Computed values

## Fe$_3$CoAl$_4$ (space group P4/mmm), (001) surface plane, terminated by Al over Fe, Al, Fe, Al and Co
DFT (r2SCAN) results
E$_{vac}$ − E$_F$: 4.4 eV

## TaRhPdAg (space group Pmmm)
PET-MAD-S 1.6 (machine-learned potential) results
remark: without LO-TO splitting
ω$_{max}$(Γ): 217 1/cm

## SrRh2Ga5 (space group Immm)
DFT (r2SCAN) results
intraband plasma frequency: 4.82 eV
r.m.s. Fermi speed: 6.28 ×10⁵ m/s
ρ$_{0λ}$ product: 13.8 ×10⁻¹⁶ Ω m²
minimum plasma frequency: 4.25 eV
Drude plasma energy (maximum over directions): 5.54 eV
best-axis ρλ: 10.9 ×10⁻¹⁶ Ω m²

## TaZrMoS$_6$ (space group P3m1)
r2SCAN+D3(BJ) results
density of states within about 0.2 eV of the Fermi energy: 0.373 states/eV per atom
Hill shear modulus: 29.14 GPa
aggregate Young's modulus Y (VRH): 73.65 GPa
elastic constant C$_{11}$: 186.7 GPa
elastic constant C$_{12}$: 67.72 GPa
elastic constant C$_{13}$: 8.52 GPa

## non-crystalline Te$_{53}$Se$_{27}$Ge$_{20}$
DFT (r2SCAN) results
remark: a learned potential made the glass
static k value: 16.276

## wurtzite InN (space group P6$_3$mc), +1.5% (0001) biaxial strain
DFT (r2SCAN) results
lattice parameter along the a axis: 3.604 Å
unit cell dimension c: 5.659 Å
ρ: 6.719 g/cm³
average distance from each atom to its closest neighbor: 2.180 Å
shortest bond length from In to its first coordination sphere: 2.180 Å
longest In bond length in the first coordination shell: 2.180 Å
experimental value: unstrained InN (P63mc): a = 3.544 Å; unstrained InN (hexagonal, P63mc): density = 6.89 g/cm³

## Rb$_3$Tl$_2$PaSe$_6$ (space group C2/m)
r2SCAN+rVV10 results
6s-projected local density of states at the Fermi level per eV per thallium atom: 0.46
6p-projected local density of states at the Fermi level per eV per thallium atom: 0.016
6d-projected local density of states at the Fermi level per eV per protactinium atom: 0.31
5f-projected local density of states at the Fermi level per eV per protactinium atom: 0.38
4p-projected local density of states at the Fermi level per eV per selenium atom: 0.22

## KBa$_2$ReO$_6$ (space group P2$_1$/c)
DFT (r2SCAN) results
closest Re–O contact distance: 1.88 Å
closest K–O contact distance: 2.58 Å
closest Ba–O contact distance: 2.65 Å